Simulation summary

Rh3Ir2Zn (P4/mmm) | r²SCAN | reflectance dip wavelength 670 nm | reflectivity at the bottom of the spectral dip 73 %
AuRh2Ta (Pmmn, orthorhombic) | r²SCAN | reflectance dip wavelength 440 nm | reflectivity at the bottom of the spectral dip 53 %
InMgNiPt (F-43m, cubic) | r²SCAN | reflectance dip wavelength 650 nm | reflectivity at the bottom of the spectral dip 48 %
As2AuSc6Se3 (C2/m, monoclinic) | r²SCAN | reflectance dip wavelength 570 nm | reflectivity at the bottom of the spectral dip 28 %
MgPdSn (Pnma, orthorhombic) | r²SCAN | reflectance dip wavelength 480 nm | reflectivity at the bottom of the spectral dip 46 %
Ca3Ni2Si7 (Cmmm, orthorhombic) | r²SCAN | reflectance dip wavelength 500 nm | reflectivity at the bottom of the spectral dip 47 %
GaZr5S8 (C2/m) | r²SCAN | reflectance dip wavelength 570 nm | reflectivity at the bottom of the spectral dip 20 %
Cu2PdTi2 (P4/nmm, tetragonal) | r²SCAN | reflectance dip wavelength 440 nm | reflectivity at the bottom of the spectral dip 42 %
LuPt2Si (Pnma, orthorhombic) | r²SCAN | reflectance dip wavelength 720 nm | reflectivity at the bottom of the spectral dip 45 %
Al2NbNi3 (P4/mmm, tetragonal) | r²SCAN | reflectance dip wavelength 610 nm | reflectivity at the bottom of the spectral dip 39 %
La2SbP (R-3m) | r²SCAN+rVV10 | reflectance dip wavelength 570 nm | reflectivity at the bottom of the spectral dip 30 %
Hf4Ru3Zn (Pmmm) | r²SCAN | reflectance dip wavelength 400 nm | reflectivity at the bottom of the spectral dip 46 %
Ga2LaYZn2 (P-3m1, trigonal) | r²SCAN | reflectance dip wavelength 440 nm | reflectivity at the bottom of the spectral dip 41 %
Sr3Ag4Sn4 (Immm) | r²SCAN | reflectance dip wavelength 400 nm | reflectivity at the bottom of the spectral dip 36 %
Ba2PdSi (Amm2) | r²SCAN | reflectance dip wavelength 670 nm | reflectivity at the bottom of the spectral dip 39 %
MnMoNbTi (F-43m, cubic) | r²SCAN | reflectance dip wavelength 450 nm | reflectivity at the bottom of the spectral dip 52 %